DFT results

With DFT-r2SCAN, we obtain for Hf2Pd2Cu2InAl in P-4m2 a states at Fermi level with spin-orbit coupling of 0.37 per eV per atom.
With DFT-r2SCAN, we obtain for Ta3WCr8 in P3m1, No. 156 a states at Fermi level with spin-orbit coupling of 0.94 per eV per atom and a cohesive energy with spin-orbit coupling of 4.71 eV/atom.
With DFT-r2SCAN, we obtain for Tl2Mn2AsS6 in C2/m, No. 12 a states at Fermi level with spin-orbit coupling of 0.40 per eV per atom.
Calculations on ScHfSb2 in R-3m, No. 166 with DFT-r2SCAN yield a states at Fermi level with spin-orbit coupling of 0.51 per eV per atom.
With DFT-r2SCAN, we obtain for Ag2Au9Al4 in P-3m1, No. 164 a states at Fermi level with spin-orbit coupling of 0.26 per eV per atom.
Calculations on AuIn8Sn2 in C2/m with DFT-r2SCAN yield a states at Fermi level with spin-orbit coupling of 0.42 per eV per atom.
With DFT-r2SCAN, we obtain for TiTa in P4/mmm, No. 123 a states at Fermi level with spin-orbit coupling of 1.40 per eV per atom and a cohesive energy with spin-orbit coupling of 6.01 eV/atom.
Calculations on CoRhIr2 in Cm, No. 8 with DFT-r2SCAN yield a states at Fermi level with spin-orbit coupling of 0.90 per eV per atom and a cohesive energy with spin-orbit coupling of 5.67 eV/atom.
Calculations on V12Sn3P in Pmmm, No. 47 with DFT-r2SCAN yield a states at Fermi level with spin-orbit coupling of 0.77 per eV per atom.
With DFT-r2SCAN, we obtain for NaCoPu2O8 in Cmmm, No. 65 a states at Fermi level with spin-orbit coupling of 0.05 per eV per atom.
Calculations on Pr2Tl in Pmmn, No. 59 with DFT-r2SCAN (remark: 4f levels left out) yield a states at Fermi level with spin-orbit coupling of 0.61 per eV per atom.
Calculations on Sc3Zr2TaN6 in C2/m, No. 12 with DFT-r2SCAN yield a states at Fermi level with spin-orbit coupling of 0.27 per eV per atom and a cohesive energy with spin-orbit coupling of 6.92 eV/atom.
With DFT-r2SCAN, we obtain for Y2Au6Al in P-3m1, No. 164 a states at Fermi level with spin-orbit coupling of 0.40 per eV per atom.
Calculations on YPdPt4Al2 in I4/mmm, No. 139 with DFT-r2SCAN yield a states at Fermi level with spin-orbit coupling of 0.20 per eV per atom.
Calculations on La6Zn5Sn in Cmmm, No. 65 with DFT-r2SCAN yield a states at Fermi level with spin-orbit coupling of 1.12 per eV per atom.
Calculations on Nb2Ni2Ir in P4/mbm, No. 127 with DFT-r2SCAN yield a states at Fermi level with spin-orbit coupling of 0.39 per eV per atom and a cohesive energy with spin-orbit coupling of 6.04 eV/atom.